DFT results

Compound	Space group	Functional	Unit cell volume (6 atoms) [Å³]
CO2	P42/mnm	DFT (LDA)	74.04